Simulation summary

DFT-PBEsol run on Ca₂MgBiAs (Cmc2₁, No. 36) finished: hole mass (harmonic mean over directions) = 0.214 m_e, shear modulus (Hill average) = 26.77 GPa, Young's modulus (Hill average) = 65.90 GPa, Poisson's ratio (Hill average) = 0.231, longitudinal speed of sound in a polycrystal = 4.005 km/s